Computed values

Calculations on trivanadium heptoxide (P2_1/c, No. 14) with r2SCAN+U yield a net moment of 1.0 μB/formula unit. With r²SCAN, we obtain for HfFe4Ni (F-43m) (remark: another spin order may be lower) a net moment of 9.62 μB/formula unit. Calculations on La2CoZrO6 (Fm-3m, No. 225) with r2SCAN+rVV10 (remark: not the ground state) yield a net moment of 3.0 μB/formula unit. Calculations on PdTiO2 (Pmma, No. 51) with r2SCAN+U (remark: the magnetic order is undecided) yield a net moment of 0.29 μB/formula unit. Calculations on dysprosium oxyfluoride (F-43m, No. 216) with r²SCAN (remark: 4f moments left out) yield a net moment of 0.00 μB/formula unit. Calculations on CoCu (P-6m2) with GGA-PBEsol yield a net moment of 1.54 μB/formula unit. Calculations on TaSn (P2_13, No. 198) with r²SCAN yield a net moment of 0.00 μB/formula unit. Calculations on LaAgF4 (P-6, No. 174) with r²SCAN yield a net moment of 0.00 μB/formula unit. Calculations on Mg7Zn2As2Te6 (P-4m2, No. 115) with r2SCAN+rVV10 yield a net moment of 0.00 μB/formula unit. With r2SCAN+rVV10, we obtain for LuHSe (P4/nmm, No. 129) a net moment of 0.00 μB/formula unit. With r²SCAN, we obtain for MnPd9Te2 (P4/mmm, No. 123) a net moment of 4.71 μB/formula unit. Calculations on MoAu5 (Cmmm, No. 65) with HSE (remark: not the ground state) yield a net moment of 3.66 μB/formula unit.